| Crystal | Space group | Functional | Result |
|---|---|---|---|
| Ag2F4Na | I4_1/amd, tetragonal | r²SCAN | electrons per atom (filled shells, Ag 4d) 9.6; band centre from the Fermi level (filled shells, Ag 4d) -2.23 eV; electrons per atom (filled shells, F 2p) 5.7; band centre from the Fermi level (filled shells, F 2p) -3.68 eV |
| InSc6Zn2 | Immm, orthorhombic | r²SCAN | electrons per atom (filled shells, In 5p) 3.1; band centre from the Fermi level (filled shells, In 5p) -1.97 eV |
| CuSY3 | Pnma, orthorhombic | r²SCAN | electrons per atom (filled shells, Y 4d) 2.1; band centre from the Fermi level (filled shells, Y 4d) -1.90 eV; electrons per atom (filled shells, Cu 3d) 9.7; band centre from the Fermi level (filled shells, Cu 3d) -3.18 eV; electrons per atom (filled shells, S 3p) 4.6; band centre from the Fermi level (filled shells, S 3p) -5.13 eV |
| Cs2F12RbRh3 | R-3m, rhombohedral | r²SCAN | electrons per atom (filled shells, F 2p) 5.6; band centre from the valence band top (filled shells, F 2p) -4.31 eV |